Simulation summary

When Pr on the Na site in cubic NaPrTe$_2$ in No. 227 (at the chemical potential limit most favorable to the defect) is calculated with r2SCAN+rVV10 with HSE06 band edges (remark: further charges may be stable), the formation energy at the VBM for charge state +2 is -2.66 eV and the formation energy at the VBM for charge state +1 is -1.17 eV.
We ran r2SCAN+rVV10 with HSE06 band edges on a Mg vacancy defect in tetragonal MgGa$_2$SnAs$_4$ in No. 121 (at the chemical potential limit most favorable to the defect) and found that its formation energy at the VBM for charge state +4 is 2.15 eV, its formation energy at the VBM for charge state +3 is 2.02 eV, its formation energy at the VBM for charge state +2 is 1.55 eV, its formation energy at the VBM for charge state +1 is 2.18 eV, its formation energy at the VBM for charge state -1 is 2.52 eV and its formation energy at the VBM for charge state -2 is 2.86 eV.
When substitutional Ga on the Ge site in orthorhombic In$_2$GeS$_4$ in No. 62 (at the chemical potential limit most favorable to the defect) is calculated with r2SCAN with HSE06 band edges, the formation energy at the VBM for charge state +1 is 0.49 eV and the formation energy at the VBM for charge state -1 is 2.03 eV.
We ran r2SCAN+rVV10 with HSE06 band edges on substitutional Zr on the Sc site in monoclinic Sc$_2$GeTe$_4$ in No. 12 (at the chemical potential limit most favorable to the defect) and found that its formation energy at the VBM for charge state +1 is 0.18 eV, its formation energy at the VBM for charge state 0 is 0.94 eV, its formation energy at the VBM for charge state -1 is 1.85 eV, its formation energy at the VBM for charge state -2 is 2.78 eV and its formation energy at the VBM for charge state -3 is 4.06 eV.